With r²SCAN+rVV10, we obtain for Ca2Sn2Te3Se in P21/m a magnetic moment of 0.00 μB/atom.
Calculations on BaLaZn2Si2 in P-3m1 with DFT (r2SCAN) yield a unscreened plasma energy of free electrons of 2.45 eV, a least unscreened plasma energy over polarisations of 1.16 eV, a lowest plasmon of 11.85 eV, a sunlight absorbed by an opaque piece of 56 %, a daylight through a 10 nm film of 35 % and a width of hyperbolic range of 0.00 eV.